Computed values

When TiCr2Mn (F-43m) is calculated with r2SCAN meta-GGA, the net spin moment is 0.2 μ_B/atom.

When Cr(SeO3)F (P-1) is calculated with r2SCAN+U, the volume is 12 Å^3/atom.

We ran r2SCAN+rVV10 on I-42d CuAlS2(101) on P42/mnm TiO2(110) and found that its interface separation energy is 0.455 J/m², its minimum interfacial distance is 1.82 Å and its dipole-induced potential shift at the interface is 0.682 eV.

When Ca2ZrSnN4 (P2/m) is calculated with HSE06 hybrid DFT, the electronic contribution to the dielectric constant is 6.94, the refractive index (RI) is 2.63, the optical anisotropy Δn is 0.312, the normal-incidence reflectance below the band gap is 0.202 and the electronic polarizability is 16.8 Å³ per formula unit.

We ran r2SCAN meta-GGA on HgZnS2 (Pmc21) (remark: signs depend on the cell's orientation) and found that its optical-phonon contribution to the Pockels tensor element r33 is -3.81 pm/V, its optical-phonon contribution to the Pockels tensor element r23 is 3.40 pm/V, its optical-phonon contribution to the Pockels tensor element r51 is 3.18 pm/V, its optical-phonon contribution to the Pockels tensor element r42 is 1.01 pm/V and its optical-phonon contribution to the Pockels tensor element r13 is 0.89 pm/V.

When HfSnGe2O7 (C2) is calculated with r2SCAN meta-GGA, the energy above the convex hull is 90 meV per atom, the crystal binding energy relative to isolated atoms is 5.60 eV/atom, the density ρ is 6.18 g/cm3 and the DFT+SOC formation energy is -2.206 eV/atom.

When Bi substituting for Sn (6-fold site) in AgIn3Sn2S8 (R3m) (1 in 4) is calculated with r2SCAN meta-GGA, the lattice parameter a is 7.765 Å, the lattice constant c is 19.56 Å, the ⟨d_NN⟩ (dopant site, 6-fold coordination) is 2.861 Å and the relative change in mean atomic volume is 1.938 %.

We ran r2SCAN+U on TiTa2O6 (P42/mnm) (temperature: 300) and found that its r2SCAN+U BTE 4ph share of heat-carrying phonon scattering at T = 300 K is 7.1 % and its mean free path at which the normalized cumulative κ_ph reaches 0.5 at 300 K in r²SCAN+U BTE calculations is 35.7 nm.

When Cs4K2BiAs (P-6m2) is calculated with r2SCAN+rVV10, the volume is 47 Å^3/atom.

We ran r2SCAN meta-GGA on SrNi2Ga2 (P4/nmm) and found that its number of electrons in occupied 3d states per Ni atom is 8.9, its barycentre of the filled part of the Ni 3d band referenced to the Fermi energy is -1.74 eV, its number of electrons in occupied 4s states per Ga atom is 1.4, its barycentre of the filled part of the Ga 4s band referenced to the Fermi energy is -6.46 eV, its number of electrons in occupied 4p states per Ga atom is 2.5 and its barycentre of the filled part of the Ga 4p band referenced to the Fermi energy is -2.60 eV.

We ran r2SCAN+rVV10 on C22H20N2O3 (P1) and found that its number of electrons in occupied 2p states per N atom is 2.5 and its centroid of the occupied N 2p PDOS (E_VBM = 0) is -6.71 eV.

When Rh3Ge2 (P-3m1) is calculated with r2SCAN meta-GGA, the reflectance trough wavelength is 550 nm and the reflectivity at the dip is 45 %.

We ran r2SCAN meta-GGA on Zr2Si2TeSe (P4mm) and found that its formation energy is -1.0 eV/atom.

We ran DFT (PBEsol) on BiScHf2O8 (P2) and found that its elastic shear modulus is 66 GPa and its elastic modulus (E) is 173 GPa.

When C12H16O2 (P-1) is calculated with r2SCAN+rVV10 shifted to the HSE06 gap, the long-wavelength refractive index is 1.64, the electronic contribution to the dielectric constant is 2.69, the optical constant n at 589 nm is 1.65, the birefringence in the long-wavelength limit is 0.107, the refractive-index anisotropy at 589 nm is 0.114 and the Abbe number (ν_d) is 60.

We ran HSE06 hybrid DFT on Cu2HfZr2S8 (C2/m) and found that its computed band-gap energy is 0.0 eV.